Computed values

rhombohedral K4U3ZrSe8 (No. 166) by HSE → calculated Eg 0.00 eV
orthorhombic GaAl4As4Sb (No. 44), +1.5% biaxial strain in the (001) plane, other dimensions held by HSE → calculated Eg 1.58 eV
trigonal AlGeTe3 (No. 162) by G0W0 with spin-orbit coupling → calculated Eg 1.66 eV
Cs3SeO4H (P-43m) by B1WC → calculated Eg 3.10 eV
rhombohedral BaCaPBr (No. 166) by HSE → calculated Eg 2.89 eV
C6H10Ag2I2N2S2 (P-1) by r2SCAN+rVV10 → calculated Eg 1.27 eV
tetragonal La2Ru3PtGe4 (No. 115) by r²SCAN → calculated Eg 0.00 eV
Sn2SSe3, 2D slab by HSE06@PBE → calculated Eg 1.50 eV
K2NiF4-type K2ZnF4 by HSE → calculated Eg 6.73 eV
triclinic PdS6Br2 (No. 2) by HSE → calculated Eg 2.05 eV
orthorhombic CrMnSb2O8(100) surface (No. 65), 9.6 Å film by GGA-PBEsol (remark: not the ground state) → calculated Eg 0.00 eV
tetragonal Ti5ZnGa2(100) surface (No. 139), 7.9 Å film by HSE → calculated Eg 0.00 eV